Simulation summary

r²SCAN + spin-orbit coupling predicts that Fe2IrPt in #139 has a Fe orbital magnetic moment (spin quantization axis along c) of 0.073 Bohr magnetons. r²SCAN+U shifted to the HSE06 gap predicts that Mn11Fe(PO4)12 in Pm has a n(589 nm) at 4° from the a axis of 1.85, an index of refraction for b-polarized light (589 nm) of 1.98 and a n (λ = 589 nm, E nearly ⊥ ab) of 1.99. r²SCAN predicts that CuSnO(AsO4) in C2/c has a net magnetization of 0.00 μB/atom. r²SCAN, harmonic predicts that Sr2SnGe3(PO4)6 in Cm has a lowest zone-center optical phonon frequency from r2SCAN (imaginary modes shown as negative) of 22 1/cm, a highest Γ-point phonon frequency without LO-TO splitting (r2SCAN) of 1208 1/cm, a r2SCAN minimum phonon frequency ω_min over cell-doubling modes (< 0 if imaginary) of -43 1/cm, a r2SCAN imaginary soft-mode frequency (most negative value, 0 if none) of -43 1/cm and an ω_max (r2SCAN) of 1225 1/cm. mBEEF gives ScInGaCoO6 in R3 a calculated direct band gap of 2.545 eV. r²SCAN gives Ba2CdTeO6 in #148 an E_hull of 0.0 meV/atom, a cohesion energy of 4.62 eV atom⁻¹, a ρ of 6.91 g/cm³ and a formation energy with SOC of -2.163 eV atom⁻¹. r²SCAN+rVV10 gives Li3DyEr2Te6 in #12 (remark: 4f levels left out) a calculated minimum vertical gap between the valence and conduction bands of 1.91 eV, a calculated band-gap energy (incl. SOC) of 0.96 eV and a calculated lowest direct energy gap with spin–orbit effects of 1.78 eV. r²SCAN+rVV10 predicts that Bi2Sn2Te5 in P-3m1 has a √⟨u_c²⟩ of Bi at 298 K of 0.136 Å, a root mean square atomic displacement (Bi, ⊥ c, 298 K) of 0.109 Å, a √⟨u_c²⟩ of Sn at 298 K of 0.153 Å, a root mean square atomic displacement (Sn, ⊥ c, 298 K) of 0.127 Å, a √⟨u_c²⟩ of Te at 298 K of 0.138 Å and a root mean square atomic displacement (Te, ⊥ c, 298 K) of 0.108 Å.